* Ti5TaOs4 (space group P4/mmm): r2SCAN average Bader charge of Ti 1.42 e, average Bader charge of Ta -0.67 e, average Bader charge of Os -1.60 e